Simulation summary

Compound	System	Theory	Remark	Result
chalcopyrite ZnSnN2	at T = 300 K	r²SCAN	-	median free path (heat carriers) 180 nm; median speed (heat carriers) 3.5 km/s; median lifetime (heat carriers) 53 ps
a-Hf0.1818Si0.1818N0.1818O0.4545	Mo-on-Hf substitution (MoHf), site-to-site average	r²SCAN	the same calculation in HSE06 failed its lab check in oxides; a learned potential made the glass	transition level above valence band (+2/+1) 0.64 eV; transition level above valence band (+1/0) 1.32 eV; transition level above valence band (0/-1) 2.25 eV